Simulation summary

compound  space group  theory  unit cell volume (Z = 2) [Å³]
Nb4VN5  Amm2  MACE-MPA-0 (machine-learned potential)  211.7